First-principles data

When TiSnSr2O6 in Fm-3m, No. 225 is calculated with DFT-PBE, the volume of the conventional unit cell (Z = 4) is 527.0 Å³.

When NbZrO4 in P-4m2, No. 115 is calculated with DFT-PBEsol, the cell volume (6 atoms) is 64.07 Å³.

When TiCu3O4 in P-1, No. 2 is calculated with DFT (r2SCAN), the volume of the conventional unit cell (16 atoms) is 189.4 Å³.

We ran DFT (r2SCAN) on Sr3RuO6 in R-3 and found that its unit-cell volume (hexagonal axes, Z = 6) is 950.9 Å³.

When Sr3CaBi2O9 in P-1 is calculated with DFT (r2SCAN), the unit cell volume (Z = 2) is 446.1 Å³.

When AlYN2 in P4/mmm, No. 123 is calculated with DFT (LDA), the volume of the conventional unit cell is 46.65 Å³, the number of atoms in the cell is 4 and the volume per atom is 11.66 Å³.

We ran r2SCAN+rVV10 on CuAgTl2Te2 in Pmc21, No. 26 and found that its cell volume V (Z = 2) is 309.7 Å³.

When LaLiSb2O7 in I-4m2, No. 119 is calculated with PET-OMat-S+D3(BJ) (machine-learned potential), the unit-cell volume is 301.0 Å³ and the number of atoms in the cell is 22.

When Ga2AlIn3As6 in P31m, No. 157 is calculated with DFT-PBEsol, the cell volume V is 304.8 Å³, the number of formula units Z is 1 and the volume per atom is 25.40 Å³.

When SrCl2 in P42/mnm is calculated with DFT (r2SCAN), the unit cell volume is 201.5 Å³ and the number of atoms in the cell is 6.

We ran MACE-MPA-0 (machine-learned potential) on CrRh2 in Cmcm and found that its cell volume V is 160.2 Å³ and its number of atoms in the cell is 12.

We ran DFT-PBE on AgTi2 in I4/mmm, No. 139 and found that its cell volume is 104.3 Å³ and its number of formula units Z is 2.

We ran SevenNet-l3i5 (machine-learned potential) on NiPdGe in P4/nmm, No. 129 and found that its unit-cell volume (Z = 2) is 83.38 Å³.

We ran DFT (r2SCAN) on Au7Sr2Sb in P-4m2, No. 115 and found that its unit-cell volume (10 atoms) is 232.7 Å³.

When Ba2SrSn2As4 in C2/m is calculated with r2SCAN+rVV10, the unit cell volume (Z = 2) is 551.3 Å³.

When Ir3VCa2 in P63/mmc, No. 194 is calculated with DFT (r2SCAN), the unit cell volume (12 atoms) is 210.1 Å³ and the volume per atom is 17.51 Å³.

When LiGaTe2 in P-42c is calculated with r2SCAN+rVV10, the unit cell volume (16 atoms) is 467.2 Å³.

We ran MACE-MPA-0 (machine-learned potential) on M'-TaYO4 in P2/c, No. 13 and found that its cell volume V (Z = 2) is 152.7 Å³ and its volume per atom is 12.73 Å³.

We ran r2SCAN+U on RbMnN3O6 in R3, No. 146 and found that its cell volume V (hexagonal axes) is 430.3 Å³ and its number of atoms in the cell is 33.

We ran MACE-MPA-0 (machine-learned potential) on pyrochlore Ta2Sn2O7 and found that its unit cell volume is 1232 Å³, its number of formula units Z is 8 and its volume per atom is 14.00 Å³.

We ran DFT (r2SCAN) on IrCrSi2 in Pnma, No. 62 and found that its cell volume V (16 atoms) is 228.0 Å³.

We ran DFT (r2SCAN) on AgLi2Br2Cl in P-3m1, No. 164 and found that its unit cell volume is 124.6 Å³ and its number of atoms in the cell is 6.

We ran DFT (r2SCAN) on RuTlTeO6 in P-31c, No. 163 and found that its volume of the unit cell (18 atoms) is 289.4 Å³.

When Rb4Br3F in P2/c, No. 13 is calculated with r2SCAN+rVV10, the volume of the unit cell is 565.0 Å³, the number of atoms in the cell is 16 and the volume per atom is 35.31 Å³.